Simulation summary

| formula | space group | method | result |
|---|---|---|---|
| orthorhombic Sc₅Sn₂Bi₂ | Cmce | r²SCAN | hull distance 1 meV per atom; crystal binding energy relative to isolated atoms 4.26 eV/atom; electronic density of states at the Fermi level N(E_F) 0.61 per eV per atom; γ_band 12.96 mJ/(mol K²); density 6.55 g cm⁻³; ΔE_f with SOC -0.776 eV/atom |
| rhombohedral bismuth scandate (BiScO₃) | R-3 | r²SCAN | C_v(50 K) 20.0 J/(mol K); C_v(100 K) 47.5 J/(mol K); C_v(200 K) 86.5 J/(mol K); C_v(298 K) 103.5 J/(mol K); C_v(600 K) 118.5 J/(mol K); C_v(1000 K) 122.5 J/(mol K) |